Calculated properties

formula, symmetry, system, method, remark, result, expt.
monoclinic Bi2ZnZrO6, Pc, -, r2SCAN+rVV10, -, computed bandgap energy 2.51 eV, -
tetragonal Ta4Mo3, I4/mmm, -, r²SCAN, -, bulk modulus 232 GPa, -
rhombohedral Ag3AuSe2, R32, -, r²SCAN, -, modulus of rigidity (G) 9.5 GPa; elastic modulus (E) 27.0 GPa; Poisson's coefficient ν 0.43; D_calc 8.42 g/cm3; bulk modulus (K) 57.0 GPa; universal elastic anisotropy (AU) 4.9, "Ag3AuSe2 (fischesserite, I4132): density = 9.05 g/cm³ (calculated from X-ray cell)"
tetragonal ZnSnBi2 (001), I-42d, "terminated by 2 Bi, with ZnSn beneath and, on the other side, ZnSn-terminated, with 2 Bi beneath", r2SCAN+rVV10, -, mean specific surface energy 0.59 J m⁻²; mean tensile surface stress τ (in-plane average) 0.6 N/m, -
monoclinic Hf3CuGa3, C2/m, -, r²SCAN, -, Fermi-level density of states 0.62 per eV per atom, -
Pd3TeS3Se2, Cm, -, r²SCAN, "doubtful: the average over energy may be far from the value at the Fermi level itself, and can even change the other way", N(E) within ~0.2 eV of EF 0.371 states/eV per atom, -
tetragonal MgPd12In3, P4/mmm, -, r²SCAN, -, Pd 4d contribution to N(EF) in states per eV per Pd atom 0.81; In 5s contribution to N(EF) in states per eV per In atom 0.20; In 5p contribution to N(EF) in states per eV per In atom 0.16, -
Fe5Si, Cmmm, -, r²SCAN, -, ρλ figure of merit along the worst transport axis 11.9 ×10⁻¹⁶ Ω m²; spin polarization of the current 50 %, -